DFT (LDA) run on rhombohedral Ge3C in R3m finished: volume of the conventional unit cell (hexagonal axes) = 200.4 Å³, number of atoms in the cell = 12
r²SCAN+rVV10 run on monoclinic Zn2AlO2(AsO4) in Cm finished: unit cell volume (160 atoms) = 1638 Å³